Compound, Space group, Case, Functional, Remark, Result
MnSnVO6, P2/c, -, r2SCAN+U, -, density ρ 5.58 g cm⁻³; ΔE vs. competing phases 33 meV/atom
ScAl2B28, P1, -, r2SCAN meta-GGA, -, calculated bandgap energy 0.33 eV
Mg30NiVO32, P4/mmm, -, r2SCAN+U, -, calculated bandgap energy 1.74 eV
polar orthorhombic hafnium(IV) oxide, Pca21, missing hafnium atom, r2SCAN meta-GGA, v_Hf can rearrange into a lower defect, metastable (3−/2−) thermodynamic transition level above the valence band edge 1.12 eV